{"formula": "V2WO8", "sg": "C2", "xc": "r2SCAN meta-GGA", "total magnetic moment [μB per formula unit]": 0.00}
{"formula": "KCuVSe3", "sg": "No. 63", "xc": "r2SCAN meta-GGA", "net magnetic moment [μB/formula unit]": 1.38}
{"formula": "La2O2Te", "sg": "No. 139", "xc": "HSE06 hybrid DFT", "total spin moment [μB per formula unit]": 0.00}
{"formula": "SrFe2O6", "sg": "No. 162", "xc": "rev-vdW-DF2", "remark": "not the ground state", "magnetic moment [μB per formula unit]": 6.00}